First-principles data

PdPtS2 [Pmmm, No. 47] | r2SCAN, harmonic | r2SCAN wavenumber of the lowest Γ-point optical phonon (negative when imaginary) 111 1/cm | r2SCAN wavenumber of the highest optical mode at Γ excluding the non-analytical term 445 1/cm | r2SCAN minimum phonon frequency ω_min over cell-doubling modes (< 0 if imaginary) 26 1/cm | r²SCAN minimum phonon frequency (negative if imaginary, otherwise set to 0) 0 1/cm | highest phonon frequency calculated with r2SCAN 445 1/cm | mode-averaged phonon frequency ω_avg from the r2SCAN meta-GGA 243 1/cm
Sc3HfIr4 [P4/mmm, No. 123] | r2SCAN, harmonic | r2SCAN wavenumber of the lowest Γ-point optical phonon (negative when imaginary) 56 1/cm | r2SCAN wavenumber of the highest optical mode at Γ excluding the non-analytical term 338 1/cm | r2SCAN minimum phonon frequency ω_min over cell-doubling modes (< 0 if imaginary) 29 1/cm | r²SCAN minimum phonon frequency (negative if imaginary, otherwise set to 0) 0 1/cm | highest phonon frequency calculated with r2SCAN 341 1/cm | mode-averaged phonon frequency ω_avg from the r2SCAN meta-GGA 159 1/cm
In2SnS [I-42d, No. 122] | r2SCAN+rVV10, harmonic | r2SCAN wavenumber of the lowest Γ-point optical phonon (negative when imaginary) 40 1/cm | r2SCAN wavenumber of the highest optical mode at Γ excluding the non-analytical term 232 1/cm | r2SCAN minimum phonon frequency ω_min over cell-doubling modes (< 0 if imaginary) 31 1/cm | r²SCAN minimum phonon frequency (negative if imaginary, otherwise set to 0) 0 1/cm | highest phonon frequency calculated with r2SCAN 251 1/cm | mode-averaged phonon frequency ω_avg from the r2SCAN meta-GGA 137 1/cm